First-principles data

At the r²SCAN level, La4NiIn3 (space group Pmm2) shows a lowest optical phonon at the zone centre (negative if imaginary) of -30.67 cm⁻¹.